At the r2SCAN level, IrO2 on 3C-SiC(001) shows an interface energy E_int of -3.67 J/m^2.
According to AM05, RbBeBr2Cl [Cmc21] (remark: doubtful: it includes the strain energy of another functional's geometry) has a RbBeCl3–RbBeBr3 mixing energy (Cmc21 endmembers as reference) of -2.192 meV/atom.
At the r2SCAN level, GaCa6N5 [P6_3/mcm] shows a specific heat capacity at constant volume cV (T = 298 K) of 0.658 J/g·K.
At the r²SCAN+U shifted to the HSE06 gap level, PaFeAsO5 [C2/c] shows an E_onset (direct absorption, α = 1/μm) of 3.22 eV, a computed energy difference ΔE (absorption onset minus band gap) of 0.09 eV, an E_onset (direct absorption, α = 10/μm) of 3.90 eV, an α_direct at λ = 589 nm of 0.00 per μm and a theoretical maximum power conversion efficiency of a 0.5 μm thick solar cell from direct absorption of 2.3 %.
At the HSE06 level, SnZr3 [Cmcm] (fixed Ti3Sn cell) shows a lowest zone-center optical phonon frequency (negative if imaginary) of 107.8 cm^-1.
According to r2SCAN, PtV2N [P6_3/mmc] has a ρλ along the worst axis of 12.0 ×10⁻¹⁶ Ω m².
According to HSE06, CuZn2WO6 [P1] has a computed band gap of 3.5 eV.
According to HSE06 + spin-orbit coupling, Ga2Te2Se [Cc] has an undoped electrical conductivity over relaxation time along the best-conducting direction at 900 K of 0.00016 ×10¹⁸ per Ω m s, a σ2/τ (undoped, 900 K) of 0.00014 ×10¹⁸ per Ω m s and an undoped σ/τ along the least conducting axis at 900 K of 8.2e-05 ×10¹⁸ per Ω m s.